Simulation summary

r2SCAN run on Ca2PdGe [Amm2, No. 38] finished: E_hull = 79 meV atom⁻¹, energy of cohesion = 3.74 eV per atom, DOS at the Fermi level = 0.57 per eV per atom, Sommerfeld parameter γ from the bare DOS at E_F = 5.36 mJ/(mol K²), density ρ = 4.28 g cm⁻³
PBEsol+DMFT run on dinickel silicide (Ni2Si) [P-62m, No. 189] finished: electronic specific-heat coefficient γ = 2.676 mJ/(mol K²)